First-principles data

Crystal  Space group  System  Method  Remark  Result
ZrTa2MoS8  Cm  -  rev-vdW-DF2  -  near-Fermi-level density of states (DOS, window half-width ≈ 0.4 eV) 0.529 states/eV per atom
Fr2CaH4  I4/mmm  -  r²SCAN  -  E_f -0.4 eV/atom
mangangordonite (MnAl2(PO4)2(OH)2·8H2O)  -  (10-3) surface plane, 2 O termination above O2H6  r2SCAN+U  -  sphere-integrated magnetisation of the outermost manganese atoms 4.20 Bohr magnetons
Eu5Si3H  I422  -  r²SCAN  -  N(EF) 1.05 per eV per atom
Sc-Os compound ScOs2  P6_3/mmc, #194  recoil-free γ-ray resonance absorption by osmium-189  r²SCAN  -  mean IS (rel. to Ir-189 source) -1.49 mm/s
BaSc2HfO6  P4/mmm  on the lattice of BaAl2HfO6  r²SCAN  doubtful  harmonic average of the effective mass of holes over crystal directions 0.905 m_e
MnCrB8  P2/m  -  PBEsol  -  polycrystalline P-wave velocity 11.87 km s⁻¹; transverse elastic wave velocity in the polycrystal 7.629 km s⁻¹; θD from elastic constants 1294 K
La4CoMn3O12  P-1  -  r2SCAN+U  -  E_f -2.9 eV/atom
Nb3Al2C(110) on a SiGe(110) substrate  -  -  r2SCAN+rVV10  -  smallest cross-interface atomic separation 2.48 Å; interface dipole potential step ΔV -0.92 eV
ordered Ta1.5Nb1.5Zn  R32, #155  SL with (m, n) = (1, 1)  HSE06  -  calculated E_gap 0.0 eV
calcium iridium phosphide (CaIr2P2)  P3_221, #154  temperature: 300 K  r²SCAN  -  wavenumber below which vibrational modes carry 50% of the heat current 47 cm⁻¹; wavenumber below which vibrational modes carry 90% of the heat current 104 cm⁻¹
NiAsO2  P1, #1  -  r2SCAN+U  -  elastic stiffness C11 141 GPa; elastic stiffness C12 53.7 GPa; elastic stiffness C13 63.1 GPa; elastic stiffness C22 121 GPa; elastic stiffness C23 68.5 GPa; elastic stiffness C33 159 GPa
Ca-Zr-Au-Ga compound CaZrAu2Ga2  P-6m2, #187  -  r²SCAN  -  Ca 3d partial density of states at the Fermi level per eV per Ca atom 0.18; Zr 4d partial density of states at the Fermi level per eV per Zr atom 0.64; Au 5d partial density of states at the Fermi level per eV per Au atom 0.039; Ga 4s partial density of states at the Fermi level per eV per Ga atom 0.010; Ga 4p partial density of states at the Fermi level per eV per Ga atom 0.10
ThGeSe  I4/mmm, #139  -  PBEsol + SOC  -  ħΩ_p 4.0 eV; Fermi velocity vF (rms) 0.78 ×10⁶ m/s; ħω_ln 9.8 meV; Allen–Dynes root-mean-square phonon frequency ω2 12 meV; electron-phonon coupling constant λ times mean square phonon energy 71 meV²; phonon energy ħω where cumulative λ(ω) reaches λ/2 9.3 meV
C4H4O4  Pc, #7  -  r2SCAN+rVV10  -  mean Bader charge on carbon atoms 0.82 e; mean Bader charge on hydrogen atoms 0.41 e; mean Bader charge on oxygen atoms -1.23 e
θ-alumina  C2/m, #12  C dopant on an O site, 4i site at (0.5, 0, 0.76)  DD-RSH-CAM  further charges may be stable  photoluminescence linewidth at 300 K for recombination of a conduction-band electron with the defect in charge state +1 0.96 eV
Zn2NiCoZr2Sc2  I4mm, #107  -  HSE06  -  near-Fermi-level density of states (DOS, window half-width ≈ 0.4 eV) 0.534 states/eV per atom; arithmetic mean of the Voigt and Reuss shear moduli 34.52 GPa; E_VRH 93.16 GPa; maximum zone-centre vibrational frequency of the computational cell 256.0 cm⁻¹; ΔE_mix vs. P4mm ScZrCoZn and P4mm ScZrNiZn 129.7 meV per atom; Poisson's ratio (Voigt–Reuss–Hill average) 0.349
LuB2C  Pbam  -  r²SCAN  -  elastic stiffness C11 475 GPa; elastic stiffness C12 117 GPa; elastic stiffness C13 54.3 GPa; elastic stiffness C22 584 GPa; elastic stiffness C23 59.2 GPa; elastic stiffness C33 310 GPa
P6/mmm TaB2(10-11) on P3121 BaZnO2(10-10)  -  -  r2SCAN+rVV10  -  smallest cross-interface atomic separation 1.43 Å; interface dipole potential step ΔV 0.64 eV
Sc5GeSe5  C2/m, #12  -  r²SCAN  -  N(EF) 0.23 per eV per atom
rhodium tin sulfide (RhSnS4)  P2/m, #10  -  r2SCAN+rVV10  -  calculated band gap of the monolayer 0.00 eV
K2SnSi3O9·H2O  P2_12_12_1, #19  -  r2SCAN, without spin-orbit coupling, over all directions  -  effective mass of electrons 0.51 m_e
niobium silicide (NbSi)  Cmcm, #63  -  r²SCAN  -  Nb 4d partial density of states at the Fermi level per eV per Nb atom 0.84; Si 3p partial density of states at the Fermi level per eV per Si atom 0.11
Sc-Co compound Sc5Co  C2/m, #12  -  r²SCAN  -  density 3.52 g/cc; energy above the convex hull of competing phases 35 meV per atom; cohesive energy 4.21 eV/atom; density of states at the Fermi level 0.65 per eV per atom